Simulation summary

hexagonal ZnPt4La (P-6m2, No. 187) by HSE06 -> DOS near EF (about ±0.2 eV) 0.462 states/eV per atom
tetragonal KSb4F13 (I-4, No. 82) by r2SCAN -> hole effective mass in the ab plane 7.3 m_e, mh* (∥ c) 6.0 m_e
diamond cubic silicon (Fd-3m, No. 227), C_Si-Co_i by HSE06 -> trap level Et − Ev (0/+1) 0.53 eV, donor ionization energy (0/+1) 0.61 eV
Co2PtNi (Amm2), -3% biaxial strain in the (100) plane by PBEsol -> net magnetic moment μ 1.15 μ_B/atom